Computed values

With DFT-r2SCAN, we obtain for Ag5Fe3Ga2S10 [Pm] a net magnetic moment of 0.00 μB/formula unit.
Calculations on K2MnFeF7 [Imma] with PBE+U yield a net magnetic moment of 0.00 μB/formula unit.
With PBE+U, we obtain for Mn3As4O6F6 [I-43m] (remark: another spin order may be lower) a net magnetic moment of 5.00 μB/formula unit.
Calculations on RhPd14Zn [Amm2] with DFT-r2SCAN yield a net magnetic moment of 6.03 μB/formula unit.
With r2SCAN+rVV10, we obtain for Li2PtN2 [P-3m1] a net magnetic moment of 0.00 μB/formula unit.
With r2SCAN+U, we obtain for Rb4Mn3F10 [I4/mmm] a net magnetic moment of 0.00 μB/formula unit.
With optB86b-vdW, we obtain for Nd3Ni13B2 [P6/mmm] (remark: 4f moments left out) a net magnetic moment of 1.13 μB/formula unit.
Calculations on AgAlTe2 [I-42d] with r2SCAN+rVV10 yield a net magnetic moment of 0.00 μB/formula unit.